Simulation summary

| Formula | Symmetry | System | Functional | Remark | Result |
|---|---|---|---|---|---|
| Rb4RaCl6 | Cmcm | - | r²SCAN+rVV10 | - | V<sub>zz</sub> at the Ra nucleus -18.5 ×10²¹ V/m²; radium electric field gradient (EFG) asymmetry parameter 0.51 |
| AlGaP (81.25% Al)/GaP heterojunction, pseudomorphic on GaP(110) | - | - | HSE06 + SOC | - | conduction band discontinuity ΔE<sub>c</sub> (positive if higher in GaP) 0.495 eV; valence band discontinuity ΔE<sub>v</sub> (positive if higher in Al<sub>0.8125</sub>Ga<sub>0.1875</sub>P) -0.473 eV; computed band gap E<sub>g</sub> of Al<sub>0.8125</sub>Ga<sub>0.1875</sub>P 2.195 eV; computed band gap E<sub>g</sub> of GaP 2.218 eV |
| Sr4BiNTe | Cmcm | - | r²SCAN+rVV10 | - | V<sub>zz</sub> at the Bi nucleus -15.9 ×10²¹ V/m²; bismuth electric field gradient (EFG) asymmetry parameter 0.14; absolute value of the nuclear quadrupole coupling constant of bismuth 162 MHz; position of the highest-frequency peak in the bismuth NQR spectrum 27.0 MHz; V<sub>zz</sub> at the N nucleus 2.00 ×10²¹ V/m²; nitrogen electric field gradient (EFG) asymmetry parameter 0.04 |
| orthorhombic yttrium aluminum silicide Y<sub>2</sub>AlSi<sub>2</sub> | Immm, #71 | -0.5% (001) biaxial strain | DFT (PBEsol) | - | softest optical mode frequency at q = 0 (negative if unstable) 145.9 cm^-1 |
| tetragonal Pt<sub>2</sub>AgIn intermetallic | P4/mmm, #123 | - | r2SCAN meta-GGA | - | imaginary dielectric function ε<sub>2</sub> (interband only) at 0.5 eV 34; imaginary dielectric function ε<sub>2</sub> (interband only) at 0.75 eV 78; imaginary dielectric function ε<sub>2</sub> (interband only) at 1 eV 56; imaginary dielectric function ε<sub>2</sub> (interband only) at 1.25 eV 29; imaginary dielectric function ε<sub>2</sub> (interband only) at 1.5 eV 25; imaginary dielectric function ε<sub>2</sub> (interband only) at 2 eV 19 |
| CdGeAs<sub>2</sub>(100)/CdSnP<sub>2</sub>(100), fit 3 | - | - | r²SCAN+rVV10 | - | separation work 1.67 J/m²; closest approach of atoms across the junction 2.35 Å; potential energy step across the interfacial dipole layer -0.06 eV |
| orthorhombic cadmium tin arsenide Cd<sub>2</sub>SnAs<sub>4</sub> | Pnma, #62 | calculated at 600 K | r²SCAN+rVV10 | - | median MFP of heat-carrying phonons 44 nm; median group velocity of heat-carrying phonons 1.6 km/s; median τ of heat-carrying phonons 27 ps |
| trigonal O6 Pd1 Pm1 Sb1 | P-31c, #163 | - | r2SCAN meta-GGA | - | mean atomic volume 13 Å^3/atom |
| AgMg2InTe4 | I-42m | - | r2SCAN meta-GGA | - | Fröhlich-model mass m* of valence-band holes 0.81 m_0; Fröhlich effective mass for electrons 0.16 m_0 |
| cubic N1 O1 Sn2 Y6 | Fm-3m, #225 | - | r2SCAN meta-GGA | metallic, and in good metals electrons carry most of the heat | bulk-to-shear modulus ratio 1.90; speed of sound (longitudinal) 5.08 km/s; transverse wave speed c<sub>T</sub> 2.83 km/s; average sound speed v<sub>avg</sub> 3.15 km/s; characteristic Debye temperature Θ 336 K; minimum lattice thermal conductivity κ<sub>min</sub> 0.77 W m-1 K-1 |
| Ag(001) on Ti5Si3(10−10) (Mn5Si3 structure) | - | - | r²SCAN+rVV10 | - | ideal work of separation (W<sub>sep</sub>) 2.41 J/m²; work of adhesion W<sub>ad</sub> (at most 2γ_metal) 2.41 J/m²; Young contact angle θ<sub>Y</sub> 31 °; interfacial spacing d 1.94 Å |
| hexagonal Cu1 Ge1 | P6<sub>3</sub>/mmc, #194 | - | HSE06 hybrid DFT | doubtful: it includes the strain energy of another functional's geometry | E<sub>f</sub> 0.1 eV atom⁻¹ |
| YWN3 | C2/c | - | r2SCAN meta-GGA | - | D<sub>calc</sub> 6.90 g/cm³; energy relative to the most stable decomposition products 14 meV atom⁻¹; E<sub>coh</sub> per atom 6.50 eV atom⁻¹ |
| LiOH(001) covered by TiSi(210) | - | - | r²SCAN+rVV10 with HSE06 band edges | this method failed a lab check: a barrier's change between two metals on one substrate | electron injection barrier 1.62 eV; hole injection barrier 4.56 eV |
| monoclinic S3 Se2 Si1 Y6 | C2/m, #12 | - | r2SCAN meta-GGA | metallic, and in good metals electrons carry most of the heat | bulk-to-shear modulus ratio 1.62; speed of sound (longitudinal) 5.60 km/s; transverse wave speed c<sub>T</sub> 3.26 km/s; average sound speed v<sub>avg</sub> 3.62 km/s; characteristic Debye temperature Θ 380 K; minimum lattice thermal conductivity κ<sub>min</sub> 0.84 W m-1 K-1 |
| α-quartz SiO<sub>2</sub> | - | Mg–K complex (Mg<sub>Si</sub>–K<sub>i</sub>) | HSE06 hybrid DFT | - | complex binding energy ((Mg<sub>Si</sub>-K<sub>i</sub>)<sup>0</sup> from Mg<sub>Si</sub><sup>-1</sup> + K<sub>i</sub><sup>+1</sup>, > 0 is attractive) 1.83 eV; complex binding energy ((Mg<sub>Si</sub>-K<sub>i</sub>)<sup>-1</sup> from Mg<sub>Si</sub><sup>-2</sup> + K<sub>i</sub><sup>+1</sup>, > 0 is attractive) 2.61 eV |
| durangite (NaAl(AsO<sub>4</sub>)F) | - | calculated at 300 K | r2SCAN meta-GGA | - | 3rd-order/2nd-order force ratio in percent for thermal displacements with classical statistics 15; Γ<sub>4ph</sub> as a percentage of Γ<sub>total</sub> for heat-carrying phonons 12; percentage contribution of tunneling to thermal conductivity 9 |
| BaMgBiF | P4/nmm | holes | r²SCAN + SOC | The undoped crystal's own electrons and holes change the coefficient by 10 μV/K or more up to 10¹⁸ per cm³ at 900 K, and the second set's often at heavier doping and lower temperature too. Those values hang on the gap, and on giving electrons and holes the same relaxation time. r2SCAN usually makes a gap too narrow. HSE06 gives these bands a gap of 0.90 eV | highest power factor normalised by the relaxation time at 600 K with a Seebeck coefficient of magnitude no less than 100 microvolts per K 11 ×10¹⁰ W/(m K² s); highest power factor normalised by the relaxation time at 900 K with a Seebeck coefficient of magnitude no less than 100 microvolts per K 27 ×10¹⁰ W/(m K² s) |
| hexagonal tungsten vanadium silicide WVSi<sub>2</sub> | P-6m2, #187 | - | DFT-LDA | - | DOS near E<sub>F</sub> (about ±0.2 eV) 0.586 states/eV per atom; mean Fermi speed 3.738 10⁵ m/s |
| triclinic Cu1 F12 Sb2 | P-1, #2 | (001) slab, top layer F, then F and SbF | r²SCAN+rVV10 | - | E<sub>cleav</sub> 18.9 meV/Å^2; isotropic part of the surface stress tensor (positive for tension) 0.0 N/m |
| Be/BeTe(110) | - | - | r²SCAN with HSE06 band edges | this method failed a lab check: a barrier's change between two contacts on one III–V crystal; this method failed a lab check: a barrier's change between two nitrides or other such compounds on Si or Ge | electron injection barrier 1.13 eV; hole injection barrier 1.28 eV |
| tetragonal Ba1 N1 Rh1 Si1 | P4/nmm, #129 | - | r2SCAN meta-GGA | - | volume-specific absorption cross-section σ<sub>abs</sub>/V of a small sphere in H₂O (400–700 nm) 19 μm²/μm³; volume-specific absorption cross-section σ<sub>abs</sub>/V of a small sphere in H₂O (700–1350 nm) 6.7 μm²/μm³ |
| monoclinic Cd1 I1 O2 Sb1 | P2<sub>1</sub>/m, #11 | - | r2SCAN meta-GGA | - | E<sub>f</sub> -1.2 eV atom⁻¹ |
| triclinic Pd<sub>3</sub>Sn<sub>4</sub> intermetallic | P-1, #2 | - | r2SCAN meta-GGA | - | lattice parameter a 4.218 Å; b 5.525 Å; cell length c 6.722 Å; D<sub>calc</sub> 9.150 g/cm³; mean distance to the closest neighbouring atom 2.711 Å; mean interatomic distance between palladium and its 8 nearest neighbouring atoms 2.795 Å |
| monoclinic Au4 Ga4 Se7 Te1 | Pm, #6 | - | DFT (PBEsol) | - | D<sub>calc</sub> 6.869 g/cm³; mean distance to the closest neighbouring atom 2.432 Å; lattice parameter a 7.639 Å; b 7.979 Å; cell length c 7.854 Å; lattice parameter β (conventional cell) 118.1 ° |
| rhombohedral lithium barium cadmium germanide Li<sub>2</sub>BaCd<sub>2</sub>Ge<sub>2</sub> | R-3m, #166 | mobile holes (h⁺) | HSE06 + SOC | - | thermoelectric power (TEP) at 900 K with doping of 1e+18 per cubic centimetre -18 uV/K; thermoelectric power (TEP) at 900 K with doping of 1e+19 per cubic centimetre -18 uV/K; thermoelectric power (TEP) at 900 K with doping of 1e+20 per cubic centimetre -17 uV/K; thermoelectric power (TEP) at 900 K with doping of 1e+21 per cubic centimetre 0 uV/K |
| tetragonal ScHfCuZn intermetallic | P4mm, #99 | - | r2SCAN meta-GGA | - | ρλ along the worst axis 16.9 ×10⁻¹⁶ Ω m² |
| tetragonal Nb<sub>4</sub>NiBi<sub>2</sub> intermetallic | I4/mcm, #140 | - | r2SCAN meta-GGA | - | net spin moment 0.0 μB/atom |
| orthorhombic Ru<sub>3</sub>Pd intermetallic | Cmcm, #63 | - | r2SCAN meta-GGA | - | D<sub>calc</sub> 12.32 g/cm³; energy relative to the most stable decomposition products 179 meV atom⁻¹; E<sub>coh</sub> per atom 5.57 eV atom⁻¹; electronic density of states at the Fermi level N(E<sub>F</sub>) 1.16 per eV per atom |
| MgCdTeSe | I212121 | - | r²SCAN + SOC | - | intrinsic σ/τ at 900 K 0.00017 ×10¹⁸ per Ω m s |
| tetragonal CsCaBi intermetallic | P4/nmm, #129 | - | r²SCAN+rVV10 | - | electron occupation of the 5p subshell per cesium atom 6.0; occupied Cs 5p band center relative to the valence band maximum -9.20 eV; electron occupation of the 6s subshell per bismuth atom 1.8; occupied Bi 6s band center relative to the valence band maximum -9.13 eV; electron occupation of the 6p subshell per bismuth atom 4.9; occupied Bi 6p band center relative to the valence band maximum -0.52 eV |
| trigonal lithium gold vanadium oxide Li<sub>2</sub>AuVO<sub>2</sub> | P-3m1, #164 | - | r2SCAN meta-GGA | - | Li–O nearest-neighbor distance 1.97 Å; V–O nearest-neighbor distance 2.01 Å; Li–Au nearest-neighbor distance 2.70 Å |